Q: What does r2SCAN+U give for the Fe 2p3/2 core level of grattarolaite (Fe3O3(PO4)) (space group R3m)?
A: The binding energy relative to the valence band maximum is 711.05 eV.

Q: What does r²SCAN give for the XPS Si 2p signal of BaCu2Si2O7 (space group Pnma, orthorhombic) (reference: silicon, in space group 227)?
A: The binding energy relative to the valence band maximum is 100.05 eV, the core-level shift (CLS) is 1.26 eV, the core-level shift in the initial-state approximation is -0.69 eV and the core-level shift due to final-state effects is 1.94 eV.

Task: estimate the r²SCAN result for the XPS Sn 3d signal of Sn4(C2O4)(PO4)2 (space group P21/c, monoclinic) (reference: white tin, in space group 141).
Answer: binding energy relative to the valence band maximum 485.64 eV, core-level shift (CLS) 0.74 eV, core-level shift in the initial-state approximation -1.36 eV and core-level shift due to final-state effects 2.10 eV

Task: estimate the HSE06 result for the XPS Al 2p3/2 signal of AlTaO4 (space group C2/m, monoclinic).
Answer: binding energy relative to the valence band maximum 70.70 eV

Task: estimate the HSE06 result for the XPS N 1s signal of Zn2InPN4 (space group Pmn21, orthorhombic).
Answer: binding energy relative to the valence band maximum 394.92 eV

Task: estimate the HSE06 result for the O 1s core level of SeO2 (space group P42/mbc).
Answer: binding energy relative to the valence band maximum 527.75 eV

Task: estimate the HSE06 result for the XPS Ag 3d5/2 signal of chalcopyrite AgInSe2 (space group I-42d, tetragonal).
Answer: binding energy relative to the valence band maximum 365.09 eV

Q: What does HSE06 give for the XPS Zr 3d5/2 signal of ZrO2 (space group Pca21, orthorhombic)?
A: The binding energy relative to the valence band maximum is 178.10 eV.

Task: estimate the HSE06 result for the O 1s core level of Sr3SiO (space group Pnma).
Answer: binding energy relative to the valence band maximum 529.01 eV

Q: What does r²SCAN give for the Zn 2p core level of chalcopyrite ZnSiP2 (space group I-42d) (reference: zinc, in space group 194)?
A: The binding energy relative to the valence band maximum is 1021.21 eV, the core-level shift (CLS) is -0.59 eV, the core-level shift in the initial-state approximation is -1.16 eV and the core-level shift due to final-state effects is 0.56 eV.

Q: What does r2SCAN+U give for the P 2p3/2 core level of Zn2VO(PO4)2 (space group I4cm)?
A: The binding energy relative to the valence band maximum is 133.98 eV.

Q: What does HSE06 give for the XPS Ni 2p3/2 signal of γ-Ni2SiO4?
A: The binding energy relative to the valence band maximum is 851.74 eV.